First-principles data

r²SCAN+rVV10 run on TlBaBiSnTe5 (space group Cmc21) finished: energy above competing phases = 27 meV/atom
DFT-r2SCAN run on NaLuHg2O4 (space group Pmma) finished: energy above competing phases = 14 meV/atom
r²SCAN+rVV10 run on AuBrF (space group Ibam) finished: energy above competing phases = 38 meV/atom
DFT-r2SCAN run on Ti2NbAs3 (space group P63/mmc) finished: energy above competing phases = 57 meV/atom
DFT-r2SCAN run on La2VReO6 (space group P21/c) finished: energy above competing phases = 169 meV/atom
DFT-r2SCAN run on Cs2CaSnH6 (space group P4mm) finished: energy above competing phases = 122 meV/atom
DFT-r2SCAN run on P2TeO7 (space group Cc) finished: energy above competing phases = 11 meV/atom
DFT-r2SCAN run on SrPa2O6 (space group Immm) finished: energy above competing phases = 11 meV/atom